DFT results

Formula, Symmetry, Case, observed, Functional, Remark, Result
BrO4TbW, "P-1, no. 2", -, -, r²SCAN, -, "m*h,a 0.39 m0"
C3P3Ti4W2, "C2/c, no. 15", -, -, r²SCAN, -, EFG Vzz (W) 5.46 ×10²¹ V/m²; ηQ(W) 0.67
C8H4O4Zn, "P21/c, no. 14", -, -, r2SCAN+rVV10, -, E_above_hull 192 meV atom⁻¹; cohesion energy 5.47 eV atom⁻¹; theoretical density 2.17 g/cm3
SnSiO3, P2/c, -, -, r²SCAN, -, "Pugh's ductility index (B/G) 1.32; longitudinal wave velocity 4.53 km s⁻¹; vt 2.78 km s⁻¹; mean acoustic wave velocity 3.07 km s⁻¹; Debye temperature (ΘD) 372 K; κL,min 0.93 W/m-K"
PtSiTi, "Pnma, no. 62", -, -, r²SCAN, "metallic, and in good metals electrons carry most of the heat", "Pugh's ductility index (B/G) 1.95; longitudinal wave velocity 5.81 km s⁻¹; vt 3.21 km s⁻¹; mean acoustic wave velocity 3.57 km s⁻¹; Debye temperature (ΘD) 434 K; κL,min 1.1 W/m-K"
LaMnN2, "Pmmn, no. 59", T = 300 K, -, r²SCAN, -, κ_lat (a axis) 6.7 W/m-K; κph ∥ b 12 W/m-K; lattice part of the thermal conductivity along c 6.2 W/m-K
PtAg3, Pm-3m, -, -, r²SCAN, -, intraband plasma frequency 7.18 eV; rms band velocity at the Fermi level 10.3 ×10⁵ m/s; interconnect figure of merit ρλ 10.6 ×10⁻¹⁶ Ω m²
BNdO3, "P-1, no. 2", T = 300 K, -, r²SCAN, -, frequency at which the normalised accumulated lattice thermal conductivity for 100 nm crystallites reaches 50% 66 cm-1; frequency at which the normalised accumulated lattice thermal conductivity for 100 nm crystallites reaches 90% 189 cm-1
Ca2ILiO6, "R-3, no. 148", -, -, r²SCAN, -, I–O nearest-neighbor distance 1.87 Å; Li–O nearest-neighbor distance 2.10 Å; Ca–O nearest-neighbor distance 2.34 Å
Ag2CrF8, "P-1, no. 2", -, -, r²SCAN, -, bulk elastic modulus 65 GPa
CdMg2Te3, "Cc, no. 9", H interstitial (H_i), -, HSE06, -, (+/-) charge transition level above the VBM 1.36 eV; (+/-) charge transition level below the CBM 1.35 eV
Li2SrPuBr8, P-1, -, -, r2SCAN+U, -, E_above_hull 39 meV atom⁻¹; theoretical density 4.05 g/cm3
As3Ge2PZn2, "C2, no. 5", -, -, HSE06, -, theoretical electronic band gap 1.43 eV
MgSc2S4, C2/m, -, -, GGA-PBEsol, -, rigidity modulus 45 GPa; E-modulus 115 GPa
rhombohedral OPPrZn, -, -, -, r²SCAN, -, one-dimensional r.m.s. amplitude of vibration of praseodymium atoms at 298 K 0.069 Å; one-dimensional r.m.s. amplitude of vibration of zinc atoms at 298 K 0.094 Å; one-dimensional r.m.s. amplitude of vibration of phosphorus atoms at 298 K 0.078 Å; one-dimensional r.m.s. amplitude of vibration of oxygen atoms at 298 K 0.080 Å
BiGaO6Sr2, "I4/m, no. 87", electrons as charge carriers, -, HSE06 with spin–orbit coupling, -, maximum PF/τ at room temperature 2.3 ×10¹⁰ W/(m K² s); maximum PF/τ at 600 K 6.3 ×10¹⁰ W/(m K² s); maximum PF/τ at 900 K 11 ×10¹⁰ W/(m K² s)
F6SnZn2, "P-31m, no. 162", -, -, r²SCAN, -, theoretical minimum direct band gap 4.02 eV; theoretical band gap including spin-orbit coupling 3.50 eV
Ag2AlMg2Zn5, "P4/mbm, no. 127", -, -, r²SCAN, -, EFG Vzz (Mg) -1.98 ×10²¹ V/m²; ηQ(Mg) 0.18; abs(CQ) for Mg 9.52 MHz; highest NQR transition frequency for Mg 2.84 MHz; EFG Vzz (Ag) 5.06 ×10²¹ V/m²; ηQ(Ag) 0.91
anatase O2Ti, "I41/amd, no. 141", uniaxial [100] strain of +1.5%, "unstrained O2Ti (anatase, I41/amd): electronic permittivity = 6.25 (at 600 nm), refractive index = 2.49 (at 589 nm, bulk)", PBEsol+U, -, wavenumber of the lowest-lying optical phonon at the Brillouin zone centre (negative if imaginary) 166.0 cm-1; average ε∞ 6.103; long-wavelength index of refraction (isotropic average) 2.470
K2CrOF5, Cmcm, -, -, r2SCAN+U, -, one-dimensional r.m.s. amplitude of vibration of potassium atoms at 298 K 0.156 Å; one-dimensional r.m.s. amplitude of vibration of chromium atoms at 298 K 0.131 Å; one-dimensional r.m.s. amplitude of vibration of oxygen atoms at 298 K 0.191 Å; one-dimensional r.m.s. amplitude of vibration of fluorine atoms at 298 K 0.172 Å
As4Ni3PdZr3, "Pm, no. 6", -, -, r²SCAN, -, rigidity modulus 61.4 GPa; E-modulus 161 GPa; Poisson's ratio ν 0.31; theoretical density 7.71 g/cm3; inverse volume compressibility 139 GPa; AU 0.15
C7H4CoO2S, "C2/c, no. 15", -, -, r2SCAN+rVV10, -, antiferromagnetic transition temperature 48 K; mean-field ordering temperature 323 K; paramagnetic Curie temperature θp -359 K; total magnon bandwidth W_mag 54 meV; highest magnon speed 26 km s⁻¹
BiNiO3, "R-3, no. 148", -, -, r2SCAN+U, -, O 2p orbital occupancy per atom 5.0; EF-referenced center of mass of the occupied O 2p partial DOS -3.56 eV
AgCu2PS4, "Pmn21, no. 31", "substitutional Cl impurity at the S site (Cl_S), Wyckoff position 4b at (0.22, 0.66, 0.63)", -, DD-RSH-CAM, further charges may be stable, (+/-) charge transition level above the VBM 1.42 eV; (+/-) charge transition level below the CBM 1.44 eV